Calculated properties

SbNS₂F₆ [C2/m] (at 2 GPa) was studied in HSE06+D3(BJ), where its computed electronic band gap equals 3.38 eV.